ScBe2C2 (P-3m1, No. 164), at: M | r²SCAN, harmonic | upper-to-lower edge frequency ratio of the lowest phonon band gap (r2SCAN, 1 if no gap): 1 | zero-point energy (r2SCAN): 89.6 meV atom⁻¹ | vib. entropy (298 K, r2SCAN): 53.0 J/(mol K) | ω_min(M) (r²SCAN, negative if imaginary): 250 1/cm
rubidium hydrosulfide (RbSH) (P21/m, No. 11) | r²SCAN+rVV10 | heat capacity at constant volume (50 K): 29.1 J/(mol K) | heat capacity at constant volume (100 K): 45.3 J/(mol K) | heat capacity at constant volume (200 K): 57.9 J/(mol K) | heat capacity at constant volume (298 K): 62.1 J/(mol K) | heat capacity at constant volume (600 K): 66.0 J/(mol K) | heat capacity at constant volume (1000 K): 69.0 J/(mol K) [experiment: RbSH (α): heat capacity = 18.9 cal/(mol K) (298 to 403 K, constant Cp from heat content over range)]
SrRuP (P4/nmm, No. 129) | r²SCAN+rVV10 | convex hull distance ΔE_hull: 25 meV atom⁻¹ | atomisation energy per atom: 5.00 eV/atom | DOS at the Fermi level: 0.57 per eV per atom | γ_band: 4.02 mJ/(mol K²) | crystal density: 5.06 g/cc
Zr2MnFe3 (R-3m, No. 166) | DFT-r2SCAN | convex hull distance ΔE_hull: 5 meV atom⁻¹ | atomisation energy per atom: 4.95 eV/atom | DOS at the Fermi level: 0.34 per eV per atom | γ_band: 4.74 mJ/(mol K²) | crystal density: 7.41 g/cc
CaMnAs2 (P4/nmm, No. 129) | DFT-r2SCAN | convex hull distance ΔE_hull: 25 meV atom⁻¹ | atomisation energy per atom: 3.64 eV/atom | DOS at the Fermi level: 0.16 per eV per atom | γ_band: 1.56 mJ/(mol K²) | crystal density: 4.83 g/cc
CdZn3O4 (P3m1, No. 156) | r²SCAN, harmonic, at constant volume | r2SCAN harmonic phonon heat capacity at 298 K: 163.2 J/(mol K)
GdTaC2 (R-3m, No. 166) | DFT-r2SCAN | convex hull distance ΔE_hull: 0.0 meV atom⁻¹ | atomisation energy per atom: 7.34 eV/atom | DOS at the Fermi level: 0.15 per eV per atom | γ_band: 1.40 mJ/(mol K²) | crystal density: 11.24 g/cc | spin-orbit-corrected formation energy per atom: -0.543 eV/atom
V2Re2S3Te5 (P3m1, No. 156) | PBEsol+DMFT | electronic heat capacity coefficient: 60.83 mJ/(mol K²)
Ti2Al (Immm, No. 71) | PBEsol+DMFT | electronic heat capacity coefficient: 5.256 mJ/(mol K²)
LaRu2GeP (I4mm, No. 107), under biaxial strain of -1% in the (001) plane | PBEsol+DMFT | electronic heat capacity coefficient: 5.525 mJ/(mol K²)
La2TiCo16 (R3m) | DFT-r2SCAN | convex hull distance ΔE_hull: 29 meV atom⁻¹ | atomisation energy per atom: 4.67 eV/atom | DOS at the Fermi level: 0.85 per eV per atom | γ_band: 38.0 mJ/(mol K²) | crystal density: 8.28 g/cc
Zr4MoPt (F-43m) | DFT-r2SCAN | convex hull distance ΔE_hull: 21 meV atom⁻¹ | atomisation energy per atom: 6.11 eV/atom | DOS at the Fermi level: 0.71 per eV per atom | γ_band: 10.08 mJ/(mol K²) | crystal density: 8.53 g/cc | spin-orbit-corrected formation energy per atom: -0.434 eV/atom